Calculated properties

We ran r2SCAN on ordered NiIn<sub>0.5</sub>Ga<sub>0.5</sub> (P6<sub>3</sub>/mmc, No. 194) and found that its wavelength of the dip in R(λ) is 410 nm and its reflectance at the dip is 35 %.
We ran r2SCAN on AlPt<sub>15</sub>Mg<sub>4</sub> (P4/mmm, No. 123) and found that its wavelength of the dip in R(λ) is 650 nm and its reflectance at the dip is 61 %.
When Sc5Pt3 (P63/mcm) is calculated with r2SCAN, the wavelength of the dip in R(λ) is 390 nm and the reflectance at the dip is 35 %.
When VCrCoSi (F-43m) is calculated with r2SCAN, the wavelength of the dip in R(λ) is 600 nm and the reflectance at the dip is 49 %.
When Co<sub>2</sub>Mn<sub>5</sub>Cr (I4/mmm, No. 139) is calculated with r2SCAN, the wavelength of the dip in R(λ) is 560 nm and the reflectance at the dip is 52 %.
We ran r2SCAN on TiNi2Cu2 (Immm) and found that its wavelength of the dip in R(λ) is 600 nm and its reflectance at the dip is 54 %.
We ran r2SCAN on AuV<sub>2</sub>N (R-3m, No. 166) and found that its wavelength of the dip in R(λ) is 650 nm and its reflectance at the dip is 56 %.
When Sc6Sb2TeSe3 (C2/m) is calculated with r2SCAN, the wavelength of the dip in R(λ) is 570 nm and the reflectance at the dip is 30 %.
When Sc<sub>2</sub>Fe<sub>2</sub>O<sub>7</sub> (Fd-3m, No. 227) is calculated with r²SCAN+U, the wavelength of the dip in R(λ) is 740 nm and the reflectance at the dip is 14 %.
We ran r2SCAN on ordered Hf<sub>0.75</sub>Ti<sub>0.25</sub>As (P3m1, No. 156) and found that its wavelength of the dip in R(λ) is 430 nm and its reflectance at the dip is 39 %.
When CaY2ScAs4 (P2/m) is calculated with r2SCAN, the wavelength of the dip in R(λ) is 420 nm and the reflectance at the dip is 28 %.
When Ni<sub>6</sub>TiSc<sub>5</sub> (Immm, No. 71) is calculated with r2SCAN, the wavelength of the dip in R(λ) is 530 nm and the reflectance at the dip is 34 %.
When Cu<sub>3</sub>TlS<sub>3</sub> (Pm-3n, No. 223) is calculated with r2SCAN, the wavelength of the dip in R(λ) is 650 nm and the reflectance at the dip is 9 %.
We ran r2SCAN on In<sub>3</sub>Ag<sub>5</sub>Mg<sub>2</sub> (C2/m, No. 12) and found that its wavelength of the dip in R(λ) is 660 nm and its reflectance at the dip is 73 %.
We ran r2SCAN on copper(I) hexafluoroantimonate (CuSbF<sub>6</sub>) (P-31c, No. 163) and found that its wavelength of the dip in R(λ) is 460 nm and its reflectance at the dip is 0.0 %.
We ran r2SCAN on Ga<sub>2</sub>Zn<sub>2</sub>Ag<sub>2</sub>Mg (C2/m, No. 12) and found that its wavelength of the dip in R(λ) is 480 nm and its reflectance at the dip is 73 %.